First-principles data

r2SCAN+U run on rhombohedral RuFeMg2O6 (R3, no. 146) finished: vibrational entropy at 50 K = 4 J/(mol K), vibrational entropy at 100 K = 24 J/(mol K), vibrational entropy at 200 K = 91 J/(mol K), vibrational entropy at 298 K = 156 J/(mol K), vibrational entropy at 600 K = 303 J/(mol K), vibrational entropy at 1000 K = 424 J/(mol K)
r2SCAN+rVV10 run on Cs2AgCl3 (Pnma) finished: vibrational entropy at 50 K = 64.8 J/(mol K), vibrational entropy at 100 K = 138.6 J/(mol K), vibrational entropy at 200 K = 231.6 J/(mol K), vibrational entropy at 298 K = 289.2 J/(mol K), vibrational entropy at 600 K = 392.4 J/(mol K), vibrational entropy at 1000 K = 468.6 J/(mol K)
DFT-r2SCAN run on hexagonal Al2Cs3F9 (P6_3/mmc, no. 194) finished: vibrational entropy at 50 K = 63 J/(mol K), vibrational entropy at 100 K = 153 J/(mol K), vibrational entropy at 200 K = 297 J/(mol K), vibrational entropy at 298 K = 406 J/(mol K), vibrational entropy at 600 K = 626 J/(mol K), vibrational entropy at 1000 K = 798 J/(mol K)
DFT-r2SCAN run on hexagonal Al3Zr5C (P6_3/mcm, no. 193) finished: Cp(300 K) = 207.0 J/(mol K), specific heat (300 K) = 0.376 J g⁻¹ K⁻¹, electronic part of the specific heat = 4.5 J/(mol K)
DFT-r2SCAN run on orthorhombic InAu2 (Cmc2_1, no. 36) finished: convex hull distance ΔE_hull = 3 meV atom⁻¹, cohesive energy (E_coh) = 3.27 eV per atom, DOS(EF) = 0.27 per eV per atom, Sommerfeld parameter γ from the bare DOS at EF = 1.89 mJ/(mol K²), crystal density = 14.01 g/cm^3, energy of formation including the spin-orbit interaction = -0.186 eV per atom
DFT-r2SCAN run on ullmannite-type NiSbSe finished: convex hull distance ΔE_hull = 0.0 meV atom⁻¹, cohesive energy (E_coh) = 3.55 eV per atom, DOS(EF) = 0.46 per eV per atom, Sommerfeld parameter γ from the bare DOS at EF = 3.24 mJ/(mol K²), crystal density = 7.59 g/cm^3, energy of formation including the spin-orbit interaction = -0.307 eV per atom
DFT-r2SCAN run on tetragonal Mn2YBaS5 (P4/mmm, no. 123) finished: convex hull distance ΔE_hull = 69 meV atom⁻¹, cohesive energy (E_coh) = 4.73 eV per atom, DOS(EF) = 0.09 per eV per atom, Sommerfeld parameter γ from the bare DOS at EF = 1.98 mJ/(mol K²), crystal density = 4.13 g/cm^3
DFT-r2SCAN run on tetragonal Ga3AgSr (I4mm, no. 107) finished: convex hull distance ΔE_hull = 21 meV atom⁻¹, cohesive energy (E_coh) = 3.04 eV per atom, DOS(EF) = 0.33 per eV per atom, Sommerfeld parameter γ from the bare DOS at EF = 3.90 mJ/(mol K²), crystal density = 6.30 g/cm^3